Hg2ZnS3 (space group Cmc21) was studied in HSE, where its volume of the conventional unit cell (Z = 4) equals 569.0 Å³.
Ge5Si9 (space group R3m) was studied in PET-OMAD-S (machine-learned potential), where its cell volume (hexagonal axes, Z = 3) equals 876.5 Å³.
Within HSE, Ti6CoRu7Al2 (space group C2) is found to have a volume of the conventional unit cell (Z = 2) of 441.1 Å³ and a volume per atom of 13.78 Å³.
thorium monosulphide (space group Fm-3m) was studied in optB88-vdW, where its volume of the conventional unit cell (Z = 4) equals 188.2 Å³.
Within r²SCAN, Nb6C (space group P-31m) is found to have a unit cell volume (7 atoms) of 117.9 Å³.
Within EAM (force field), Fe3Ni4 (space group C2/m) is found to have a unit cell volume of 149.2 Å³ and a number of atoms in the cell of 14.
HfMnCuRh (space group F-43m) was studied in GGA-PBEsol, where its volume of the unit cell (16 atoms) equals 239.6 Å³.
V2WSi3Ge3 (space group C2) was studied in r²SCAN, where its volume of the unit cell equals 246.8 Å³ and its number of atoms in the cell equals 18.